{"formula": "TaNbW2C2", "sg": "Pm, No. 6", "xc": "r²SCAN+D3(BJ)-ATM", "volume of the conventional unit cell [Å³]": 78.35, "number of formula units Z": 1}
{"formula": "ordered CdS0.5Se0.5", "sg": "P3m1, No. 156", "xc": "PBE+D4", "cell volume [Å³]": 107.8, "number of atoms in the cell": 4, "volume per atom [Å³]": 26.95}